## Ba-Au-Zn compound Ba$_{2}$AuZn$_{7}$ [P$\bar{4}$m2, No. 115]
r²SCAN results
unscreened Drude plasma energy: 4.42 eV
lowest unscreened intraband plasma energy over electric-field directions: 3.72 eV
lowest plasmon excitation energy: 9.78 eV
−ε$_{1}$/ε$_{2}$ at 633 nm: 0.77
percentage of solar radiation absorbed by an opaque slab: 30 %
luminous transmittance T$_{lum}$ for a 10 nm thin film: 30 %